We ran DFT (r2SCAN) on orthorhombic CaPd2P (Pnma) and found that its distance to the convex hull is 35 meV atom⁻¹, its cohesive energy is 4.34 eV/atom, its electronic DOS g(E_F) is 0.39 per eV per atom, its bare Sommerfeld coefficient is 3.64 mJ/(mol K²) and its theoretical density is 6.82 g cm⁻³. We ran PBEsol+DMFT on V5RuFe4 (P4/mmm) and found that its Sommerfeld constant is 96.01 mJ/(mol K²). We ran DFT (r2SCAN) on cubic ordered Al0.75Ga0.25N (P-43m) and found that its average linear CTE at 300 K is 3.054 10⁻⁶/K, its overall Grueneisen parameter (T = 300 K) is 0.791, its constant-pressure heat capacity (Cp) at 300 K is 31.08 J/(mol K) and its standard entropy at 298.15 K is 22.48 J/(mol K). When RuIr3O8 (Immm) is calculated with DFT (r2SCAN), the gravimetric heat capacity (T = 300 K) is 0.263 J/g·K and the electronic part of the specific heat is 4 J/(mol K).